Task: estimate the r²SCAN result for Y2Pt3Zn [R-3m].
Answer: cell volume (hexagonal axes, 18 atoms) 331.0 Å³

Task: estimate the r²SCAN result for TlMgPS₄ [P2₁/m].
Answer: cell volume (Z = 2) 327.2 Å³

Task: estimate the LDA result for RbSr₂O₆At [R3̄].
Answer: cell volume (hexagonal axes) 505.7 Å³ and number of atoms in the cell 30

Q: What does r²SCAN give for YbAl₂C₂ [P3̄m1]?
A: The cell volume (5 atoms) is 63.15 Å³.

Q: What does MACE-MPA-0+D3(BJ) (machine-learned potential) give for Hf₃PtS₇Se [P3m1]?
A: The cell volume is 251.3 Å³, the number of formula units Z is 1 and the volume per atom is 20.94 Å³.

Q: What does PBEsol give for NbSiC₂ [P3m1]?
A: The cell volume is 193.5 Å³ and the number of atoms in the cell is 16.

Q: What does PBEsol give for TiW₂NbO₈ [Cmm2]?
A: The cell volume (24 atoms) is 265.0 Å³ and the volume per atom is 11.04 Å³.

Q: What does HSE06 give for AgGaSe2 [P3m1]?
A: The cell volume (4 atoms) is 87.96 Å³ and the volume per atom is 21.99 Å³.